Simulation summary

## In3AlP3As (P3m1), -2.25% biaxial strain in the (0001) plane, other dimensions held
hybrid DFT (HSE06) results
mean distance to the nearest neighbour: 2.461 Å
shortest distance from Al to its first shell of neighbours: 2.351 Å
longest distance from Al to its first shell of neighbours: 2.427 Å

## wolframite-type InVO4 (P2/c), Eu on In's site
r2SCAN with HSE06 band edges results
remark: further charges may be stable
unpaired electrons (charge 0): 6
unpaired electrons (charge -1): 7

## Cs2US4 (I4/mmm)
r2SCAN shifted to the HSE06 gap+SOC results
calculated onset above band gap: 0.03 eV
onset of direct absorption at 10 per μm: 1.39 eV
direct absorption at 589 nm: 12 per μm
efficiency of an ideal solar cell 0.5 μm thick by direct absorption: 31.2 %

## TlLa2FeO6 (P21/c)
r2SCAN+U results
net magnetic moment: 0.00 μB per atom

## PtCu2Zn3 (P-3m1)
DFT (r2SCAN) results
electrons per atom (filled shells, Pt 5d): 9.4
band centre from the Fermi level (filled shells, Pt 5d): -3.68 eV
electrons per atom (filled shells, Cu 3d): 9.8
band centre from the Fermi level (filled shells, Cu 3d): -3.28 eV
electrons per atom (filled shells, Zn 3d): 10
band centre from the Fermi level (filled shells, Zn 3d): -7.67 eV

## ordered Rb₀.₅Na₂.₅As (Immm), (010) biaxial strain, ε = -1%
PET-OMat-S (machine-learned potential) results
energy relative to the unstrained cell: 0.652 meV/atom
mean in-plane stress, positive in tension: -0.322 GPa

## Rh8SnGe2 (Immm), 119Sn Mössbauer spectrum
DFT (r2SCAN) results
isomer shift against CaSnO3 or SnO2 (Sn): 1.26 mm/s
quadrupole splitting (Sn): -0.27 mm/s
field gradient Vzz (Sn): 2.95 ×10²¹ V/m²
field gradient's asymmetry (Sn): 0.81

## TaFeCoAl (F-43m)
DFT (r2SCAN) results
states at Fermi level with spin-orbit coupling: 0.26 per eV per atom
cohesive energy with spin-orbit coupling: 5.47 eV/atom

## Sr2Ag3Zn (Fmmm)
DFT (r2SCAN) results
states at the Fermi level: 0.50 per eV per atom

## CaAuZn2Ge (I4mm)
DFT (r2SCAN) results
density of states within about 0.2 eV of the Fermi level: 0.299 states/eV per atom
Drude plasma energy (mean over directions): 5.704 eV
Drude plasma energy (in the basal plane): 4.917 eV
Drude plasma energy (along c): 7.019 eV
resistivity times mean free path, ρλ (mean over directions): 14.57 10⁻¹⁶ Ω m²
resistivity times mean free path, ρλ (in the basal plane): 17.57 10⁻¹⁶ Ω m²

## TaRbOI₂Br₂ (C2)
rSCAN results
remark: doubtful
hole mass (harmonic mean over directions): 0.774 m_e

## Ca5Si7 (P-62m)
DFT (r2SCAN) results
bulk modulus: 62 GPa

## AlCo₆Ti₅ (Immm)
DFT (r2SCAN) results
electrons per atom (filled shells, Ti 3d): 2.9
band centre from the Fermi level (filled shells, Ti 3d): -2.44 eV
electrons per atom (filled shells, Co 3d): 7.8
band centre from the Fermi level (filled shells, Co 3d): -2.53 eV
electrons per atom (filled shells, Al 3p): 2.8
band centre from the Fermi level (filled shells, Al 3p): -3.47 eV

## BiMnO₅P (P2₁/c)
r2SCAN+U shifted to the HSE06 gap results
refractive index at long wavelengths: 1.91
electronic permittivity: 3.63
refractive index at 589 nm: 1.94
birefringence at long wavelengths: 0.042
birefringence at 589 nm: 0.048
Abbe number: 33

## triclinic TaBiO₄
DFT (r2SCAN) results
static dielectric constant: 52.5
observed: TaBiO4 (phase not stated): static permittivity 43.5 (ceramic, microwave frequency)

## orthorhombic RuSb₂(110) covered by CdSb-type ZnAs(010)
r2SCAN+rVV10 results
work of separation: 0.838 J/m²
shortest distance across: 2.59 Å
interface dipole: 0.232 eV

## ZrW2 on O-terminated diamond(001)
r2SCAN with HSE06 band edges results
remark: this method failed its lab check
electron barrier: 3.28 eV
hole barrier: 2.02 eV

## Ba2ZnAs2 (Ibam), neutral Ba vacancy
r2SCAN+rVV10 results
change of the net moment by a vacancy: 0.00 μB

## ordered In₀.₂Ga₀.₈Sb (R3m), (0001) biaxial strain, ε = +1.2%
DFT (PBEsol) results
volume: 30.2 Å³ per atom

## MgAs₂ (I4₁22), Sn at the As position, under the most favorable growth conditions for the defect
r2SCAN with HSE06 band edges results
formation energy with Fermi level in mid gap: 1.64 eV

## Si₁₇.₄Al₉.₉Ta₄.₆Sc₃.₅O₆₀.₇N₃.₉ glass
DFT (r2SCAN) results
remark: a learned potential made the glass
formation energy: -2.900 eV/atom

## Pd₄Zr₃P₄ (Immm)
DFT (r2SCAN) results
mean Bader charge (Zr): 1.71 e
mean Bader charge (Pd): -0.34 e
mean Bader charge (P): -0.94 e

## SeS (C2)
r2SCAN+rVV10 shifted to the HSE06 gap results
refractive index at 589 nm (along b): 2.63
refractive index at 589 nm (at 7° from a): 2.97
refractive index at 589 nm (nearly perpendicular to the ab plane): 3.35

## RhYTe (F-43m)
DFT (r2SCAN) results
mean electron effective mass: 0.25 electron masses